At the r²SCAN+U level, NiAsO4 (I4_1md) shows a formation energy of -1.2 eV/atom.
At the HSE level, SrPd(PO4)2 (P-3) shows a calculated band gap of 3.3 eV.
According to r²SCAN, Pd4Pt2B (Fddd) has a plasma frequency of 5.05 eV, a rms Fermi velocity of 4.06 ×10⁵ m/s, a resistivity times mean free path of 9.67 ×10⁻¹⁶ Ω m², a lowest plasma frequency of 4.97 eV, a highest plasma frequency of 5.14 eV and a resistivity times mean free path along best axis of 9.13 ×10⁻¹⁶ Ω m².
At the HSE level, Mg on Ag's site in MgAgSb (I-4c2) (site 4a at 0 0 0.25) (remark: further charges may be stable) shows a transition level above valence band (+1/0) of 0.30 eV and a transition level below conduction band (+1/0) of 0.00 eV.